Within r2SCAN+rVV10, K₃Np₂PuS₆ in C2/m is found to have an electrons per atom (filled shells, K 3p) of 6.0, a band centre from the valence band top (filled shells, K 3p) of -14.42 eV, an electrons per atom (filled shells, Np 6d) of 1.9, an electrons per atom (filled shells, Np 5f) of 4.1, a band centre from the valence band top (filled shells, Np 5f) of -0.65 eV and an electrons per atom (filled shells, Pu 6d) of 2.0.